DFT results

r2SCAN meta-GGA predicts that orthorhombic ScBeB4 (Pbam, no. 55) has an energy above the convex hull of 0.0 meV/atom, a cohesive energy (E_coh) of 5.97 eV per atom, a DOS at the Fermi level of 0.10 per eV per atom, a Sommerfeld constant without mass enhancement of 1.44 mJ/(mol K²) and a mass density of 3.17 g cm⁻³.
r2SCAN meta-GGA gives tetragonal KHgIn3 (I4mm, no. 107) an energy above the convex hull of 15 meV/atom, a cohesive energy (E_coh) of 1.93 eV per atom, a DOS at the Fermi level of 0.43 per eV per atom, a Sommerfeld constant without mass enhancement of 5.05 mJ/(mol K²), a mass density of 6.64 g cm⁻³ and a formation energy per atom including spin-orbit coupling of -0.252 eV per atom.
r2SCAN meta-GGA gives trigonal Cu2InGaO4 (P-3m1, no. 164) a molar heat capacity at constant volume at 50 K of 35.2 J/(mol K), a molar heat capacity at constant volume at 100 K of 74.4 J/(mol K), a molar heat capacity at constant volume at 200 K of 128.8 J/(mol K), a molar heat capacity at constant volume at 298 K of 157.6 J/(mol K), a molar heat capacity at constant volume at 600 K of 187.2 J/(mol K) and a molar heat capacity at constant volume at 1000 K of 194.4 J/(mol K).
r2SCAN meta-GGA predicts that hexagonal ThPtGa (P-62m, no. 189) has an energy above the convex hull of 0.0 meV/atom, a cohesive energy (E_coh) of 5.96 eV per atom, a DOS at the Fermi level of 0.35 per eV per atom, a Sommerfeld constant without mass enhancement of 2.43 mJ/(mol K²), a mass density of 12.94 g cm⁻³ and a formation energy per atom including spin-orbit coupling of -1.141 eV per atom.
PBEsol+DMFT gives tetragonal Pt2Pd3Li (P4/mmm, no. 123) an electronic specific heat coefficient of 19.104 mJ/(mol K²).
PBEsol+DMFT gives tetragonal ZrVSn (I4/mmm, no. 139) an electronic specific heat coefficient of 6.522 mJ/(mol K²).
PBEsol+DMFT gives W3NbC2Si2 (P3m1) an electronic specific heat coefficient of 8.536 mJ/(mol K²).
When MnSi (P213) is measured, the heat capacity is 10.99 cal/(mol K) (293 K). r2SCAN, quasi-harmonic to first order, at constant pressure, with the electrons' part, if any gives B20 MnSi (P2_13, no. 198) a constant-pressure heat capacity C_p at 300 K computed with the r2SCAN functional of 44.2 J/(mol K).
r2SCAN, quasi-harmonic to first order, at constant pressure, with the electrons' part, if any predicts that CaRu2O6 (P-31m) has a constant-pressure heat capacity C_p at 300 K computed with the r2SCAN functional of 171.0 J/(mol K).
DFT (PBEsol) predicts that rhombohedral Sr2SSe (R-3m, no. 166) has an entropy at 298.15 K of 149.04 J/(mol K).
r2SCAN meta-GGA predicts that tetragonal ZrCuGe2 (P4/nmm, no. 129) has a molar heat capacity at constant volume at 50 K of 24.8 J/(mol K), a molar heat capacity at constant volume at 100 K of 63.6 J/(mol K), a molar heat capacity at constant volume at 200 K of 88.0 J/(mol K), a molar heat capacity at constant volume at 298 K of 94.4 J/(mol K), a molar heat capacity at constant volume at 600 K of 98.4 J/(mol K) and a molar heat capacity at constant volume at 1000 K of 99.2 J/(mol K).
r2SCAN meta-GGA gives NbNiAu (C2/m) an energy above the convex hull of 45 meV/atom, a cohesive energy (E_coh) of 5.01 eV per atom, a DOS at the Fermi level of 0.56 per eV per atom, a Sommerfeld constant without mass enhancement of 3.96 mJ/(mol K²), a mass density of 12.81 g cm⁻³ and a formation energy per atom including spin-orbit coupling of -0.199 eV per atom.
r2SCAN+rVV10 predicts that monoclinic La6AlSe5 (C2/m, no. 12) has an energy above the convex hull of 33 meV/atom, a cohesive energy (E_coh) of 5.49 eV per atom, a DOS at the Fermi level of 0.46 per eV per atom, a Sommerfeld constant without mass enhancement of 13.0 mJ/(mol K²) and a mass density of 5.98 g cm⁻³.
r2SCAN meta-GGA gives delta-Ni2Si a specific heat capacity at 300 K of 0.471 J/(g K) and an electronic contribution to the heat capacity of 0.9 J/(mol K).
PET-MAD, anharmonic (SCPH), at 300 K, on a structure that the potential relaxed and DFT didn't gives monoclinic Bi4Se5S (C2/m, no. 12) (temperature: 300) a volume at 300 K from SCPH with a machine-learned potential of 30.87 Å³/atom and a lattice vibrational entropy at T = 300 K (SCPH, ML force field) of 473 J/(mol K).
r2SCAN meta-GGA predicts that Ag9In4 with 3 of 16 In atoms replaced by Zn has an excess volume relative to the pure elements of -5.13 %, a ΔH_f of -0.0509 eV/atom and an energy above competing phases of -0.0018 eV/atom.
r2SCAN meta-GGA predicts that Y3Pt12Ga (P4/mmm) has an energy above the convex hull of 10 meV/atom, a cohesive energy (E_coh) of 6.11 eV per atom, a DOS at the Fermi level of 0.67 per eV per atom, a Sommerfeld constant without mass enhancement of 25.4 mJ/(mol K²), a mass density of 16.7 g cm⁻³ and a formation energy per atom including spin-orbit coupling of -0.859 eV per atom.
PBEsol+DMFT predicts that CsFe2Se3 (Cmcm) has an electronic specific heat coefficient of 18.162 mJ/(mol K²).
r2SCAN meta-GGA predicts that orthorhombic InP4N7 (Pmn2_1, no. 31) has a molar heat capacity at constant volume at 50 K of 26 J/(mol K), a molar heat capacity at constant volume at 100 K of 59 J/(mol K), a molar heat capacity at constant volume at 200 K of 124 J/(mol K), a molar heat capacity at constant volume at 298 K of 172 J/(mol K), a molar heat capacity at constant volume at 600 K of 247 J/(mol K) and a molar heat capacity at constant volume at 1000 K of 277 J/(mol K).
r2SCAN meta-GGA predicts that orthorhombic WNiIr2 (Pmmm, no. 47) has an energy above the convex hull of 101 meV/atom, a cohesive energy (E_coh) of 6.91 eV per atom, a DOS at the Fermi level of 0.84 per eV per atom, a Sommerfeld constant without mass enhancement of 7.96 mJ/(mol K²), a mass density of 18.94 g cm⁻³ and a formation energy per atom including spin-orbit coupling of -0.195 eV per atom.
r2SCAN meta-GGA gives Sc2Fe3Si (P63/mmc) a S_vib(50 K) of 4.8 J/(mol K), a S_vib(100 K) of 32.4 J/(mol K), a S_vib(200 K) of 99.6 J/(mol K), a S_vib(298 K) of 151.2 J/(mol K), a S_vib(600 K) of 250.2 J/(mol K) and a S_vib(1000 K) of 325.2 J/(mol K).
r2SCAN meta-GGA gives tetragonal BaIr2Ge2 (I4/mmm, no. 139) an energy above the convex hull of 0.0 meV/atom, a cohesive energy (E_coh) of 5.50 eV per atom, a DOS at the Fermi level of 0.20 per eV per atom, a Sommerfeld constant without mass enhancement of 2.40 mJ/(mol K²), a mass density of 10.38 g cm⁻³ and a formation energy per atom including spin-orbit coupling of -0.673 eV per atom.
r2SCAN meta-GGA predicts that orthorhombic BaMg4Ga2 (Cmmm, no. 65) has an energy above the convex hull of 21 meV/atom, a cohesive energy (E_coh) of 2.35 eV per atom, a DOS at the Fermi level of 0.46 per eV per atom, a Sommerfeld constant without mass enhancement of 7.63 mJ/(mol K²) and a mass density of 3.56 g cm⁻³.
r2SCAN meta-GGA predicts that tetragonal Ca2Ni3AlAs4 (P-4m2, no. 115) has an energy above the convex hull of 101 meV/atom, a cohesive energy (E_coh) of 4.01 eV per atom, a DOS at the Fermi level of 0.46 per eV per atom, a Sommerfeld constant without mass enhancement of 10.8 mJ/(mol K²) and a mass density of 5.74 g cm⁻³.